Calculated properties

1. manganese hafnium oxide Mn₂HfO₆ in Pbcn: r2SCAN+U magnetization M 0.00 Bohr magnetons per atom
2. MnFeSe2 in P-4m2, -1.5% uniaxial strain along [001]: TM magnetization M 0.92 Bohr magnetons per atom
3. Cr2Se2ClI in Pmm2, +3% biaxial strain in the (001) plane, other dimensions held: r2SCAN+rVV10 magnetization M 1.00 Bohr magnetons per atom
4. Zr₂CSb in P6₃/mmc: r2SCAN meta-GGA magnetization M 0.00 Bohr magnetons per atom
5. cesium rubidium chromium hydride CsRb₂CrH₆ in Fm3̄m: r2SCAN meta-GGA magnetization M 0.00 Bohr magnetons per atom
6. bismuth platinum titanium oxide BiPtTiO₆ in C2: HSE06+D3 magnetization M 0.00 Bohr magnetons per atom
7. VPN₃ in Amm2: r2SCAN meta-GGA magnetization M 0.18 Bohr magnetons per atom
8. Tm-Pt compound TmPt₃ in Pm3̄m: vdW-DF3-opt2 (remark: 4f moments left out) magnetization M 0.00 Bohr magnetons per atom